When Pt6FeMn (P4/mmm) is calculated with r²SCAN, the total spin moment is 10.04 μB/formula unit. We ran HSE06+D3(BJ)-ATM on VTiO4 (Pmn2_1) and found that its net magnetic moment is 1.00 μB per formula unit. We ran r²SCAN on SnAg4La5 (P4/mmm) and found that its net moment is 0.67 μB/formula unit. When CsNdZnO3 (P63/mmc) is calculated with r²SCAN (remark: 4f moments left out), the total magnetic moment is 0.00 μB/formula unit.